First-principles data

Calculations on Ti5Co4Cu [No. 123] with SevenNet-0 (machine-learned potential) yield a unit cell volume (10 atoms) of 133.7 Å³.
Calculations on HgAsP [Pna21] with DFT-r2SCAN yield a conventional cell volume (Z = 4) of 301.7 Å³.
Calculations on CdHgS2 [Pmn21] with r²SCAN+D3(BJ) yield a unit cell volume of 203.4 Å³ and a number of formula units Z of 2.
With DFT-PBE, we obtain for YSc2AlN4 [No. 99] a volume of the unit cell of 95.48 Å³, a number of atoms in the cell of 8 and a volume per atom of 11.94 Å³.
Calculations on Al7P4Sb3 [No. 160] with MACE-MPA-0 (machine-learned potential) yield a volume of the unit cell (hexagonal axes, Z = 3) of 1014 Å³.
Calculations on Ba3Sr2Ti5O15 [No. 12] with vdW-DF3-opt2 yield a volume of the unit cell of 619.5 Å³ and a number of formula units Z of 2.
With r²SCAN+rVV10, we obtain for LiTiON [Pmmn] a volume of the conventional unit cell of 72.00 Å³ and a number of formula units Z of 2.
With CHGNet 0.3.0 (machine-learned potential), we obtain for TaCrC2 [No. 187] a cell volume of 46.20 Å³ and a number of atoms in the cell of 4.
With MS-B86bl, we obtain for TiIr7 [Fm-3m] a cell volume V (Z = 4) of 448.6 Å³ and a volume per atom of 14.02 Å³.
With MACE-MPA-0 (machine-learned potential), we obtain for BaNiSi [No. 129] a cell volume V (Z = 2) of 168.5 Å³.
Calculations on ZnRh2In [No. 225] with PBEsol+D3(BJ)-ATM yield a unit-cell volume (16 atoms) of 229.8 Å³.
With DFT-PBEsol, we obtain for YCu [Pm-3m] a unit cell volume of 40.14 Å³ and a number of formula units Z of 1.